First-principles data

## SnPS3 (R-3), -1% uniaxial strain along [11-20]
rVV10 results
lowest optical phonon frequency at Γ (imaginary shown as negative): 41.39 cm-1

## O3 Sr1 U1 (Pnma)
r²SCAN+U results
c-axis electron effective mass: 1.8 m₀
electron effective mass along b: 2.3 m₀
a-axis electron effective mass: 2.9 m₀